Simulation summary

[r2SCAN] Ni3V2O8 (No. 14): ρ_calc = 4.67 g cm⁻³, ΔE vs. competing phases = 60 meV/atom, E_coh = 5.45 eV per atom [measured: Ni3V2O8 (Cmce): density = 4.86 g/cm³ (powder, X-ray density, X-ray and neutron diffraction)]
[r2SCAN] VCoB2 (No. 62): ρ_calc = 6.37 g cm⁻³, ΔE vs. competing phases = 148 meV/atom, E_coh = 5.90 eV per atom, DOS at E_F = 0.49 per eV per atom
[r2SCAN] KAg2Bi (Cmmm): ρ_calc = 5.47 g cm⁻³, E_coh = 2.17 eV per atom, DOS at E_F = 0.33 per eV per atom
[r2SCAN] La2Mg (No. 139): ρ_calc = 4.93 g cm⁻³, E_coh = 3.28 eV per atom, DOS at E_F = 0.69 per eV per atom
[r2SCAN] Ca8Si19O40F12 (No. 1): ρ_calc = 2.67 g cm⁻³, E_coh = 6.19 eV per atom
[PBE] PtSnSe (No. 31): ρ_calc = 9.74 g cm⁻³, ΔE vs. competing phases = 15 meV/atom, E_coh = 4.32 eV per atom, DOS at E_F = 0.106 per eV per atom
[r2SCAN+rVV10] RbLiSe (No. 129): ρ_calc = 3.65 g cm⁻³, ΔE vs. competing phases = -52 meV/atom, E_coh = 3.11 eV per atom
[r2SCAN+U] CuNiMn2O6 (No. 146): ρ_calc = 5.70 g cm⁻³, ΔE vs. competing phases = 15 meV/atom
[r2SCAN] antifluorite Mg2Ge: ρ_calc = 3.14 g cm⁻³, ΔE vs. competing phases = -101 meV/atom, E_coh = 2.79 eV per atom [measured: density = 3.09 g/cm³ (cubic)]
[r2SCAN] URuGa5 (No. 123): ρ_calc = 9.03 g cm⁻³, ΔE vs. competing phases = -3 meV/atom, E_coh = 4.14 eV per atom, DOS at E_F = 0.54 per eV per atom
[r2SCAN+rVV10] Sr3AsF3 (Pm-3m): ρ_calc = 3.56 g cm⁻³, ΔE vs. competing phases = 457 meV/atom, E_coh = 4.43 eV per atom
[r2SCAN] Ba3Er2O6 (No. 12): ρ_calc = 6.91 g cm⁻³, ΔE vs. competing phases = 62 meV/atom
[r2SCAN] Cd2Os(CN)6 (No. 148): ρ_calc = 3.39 g cm⁻³, ΔE vs. competing phases = 209 meV/atom, E_coh = 5.45 eV per atom
[r2SCAN] Ni3Bi5S2 (No. 164): ρ_calc = 9.56 g cm⁻³, ΔE vs. competing phases = 140 meV/atom, E_coh = 3.21 eV per atom, DOS at E_F = 0.48 per eV per atom
[PBEsol] cubic ReO3, -2.4% biaxial strain in the (001) plane: ρ_calc = 7.729 g cm⁻³, average nearest-neighbor distance = 1.842 Å, min. Re–1NN distance = 1.828 Å, longest center-to-vertex distance in the Re coordination polyhedron = 1.881 Å, out-of-plane strain ε_⊥ for the (001) orientation = 0.423 % [measured: unstrained ReO3 (Pm-3m): density = 7.4 g/cm³]
[r2SCAN] FeCuAl2 (No. 225): ρ_calc = 5.72 g cm⁻³, E_coh = 4.17 eV per atom, DOS at E_F = 0.32 per eV per atom